| crystal | space group | case | method | result |
|---|---|---|---|---|
| Zr₃Cu₄Si₂ | #189 | Si 2p core level, reference: silicon, in space group 227 | r2SCAN | Fermi-level-referenced binding energy (BE) 98.30 eV; core-level binding energy shift -0.49 eV; initial-state shift -0.18 eV; final-state contribution to the core-level shift -0.30 eV |
| α-Fe | - | Fe 2p core level, reference: LaFePO, in space group 129 | r2SCAN | Fermi-level-referenced binding energy (BE) 706.89 eV; core-level binding energy shift 0.09 eV; initial-state shift -0.09 eV; final-state contribution to the core-level shift 0.19 eV |
| Cu3AsS4 | I-42m | As 3d core level, reference: arsenic, in space group 166 | r2SCAN | Fermi-level-referenced binding energy (BE) 42.81 eV; core-level binding energy shift 1.11 eV; initial-state shift 1.31 eV; final-state contribution to the core-level shift -0.20 eV |
| Sc₃C₄ | #128 | Sc 2p core level, reference: scandium, in space group 194 | r2SCAN | Fermi-level-referenced binding energy (BE) 398.37 eV; core-level binding energy shift 0.07 eV; initial-state shift -0.68 eV; final-state contribution to the core-level shift 0.75 eV |
| Pd₃Ag₂As₂ | #12 | Ag 3d core level, reference: silver, in space group 225 | r2SCAN | Fermi-level-referenced binding energy (BE) 368.06 eV; core-level binding energy shift -0.24 eV; initial-state shift -0.42 eV; final-state contribution to the core-level shift 0.17 eV |
| Ta3Sn | Pm-3n | Ta 4f7/2 core level | HSE06 | Fermi-level-referenced binding energy (BE) 21.78 eV |
| VZn5 | Cmmm | Zn 2p core level, reference: zinc, in space group 194 | r2SCAN | Fermi-level-referenced binding energy (BE) 1021.82 eV; core-level binding energy shift 0.02 eV; initial-state shift 0.09 eV; final-state contribution to the core-level shift -0.07 eV |
| beta′-TaRu | - | Ru 3d core level, reference: ruthenium, in space group 194 | r2SCAN | Fermi-level-referenced binding energy (BE) 280.01 eV; core-level binding energy shift 0.01 eV; initial-state shift -0.02 eV; final-state contribution to the core-level shift 0.03 eV |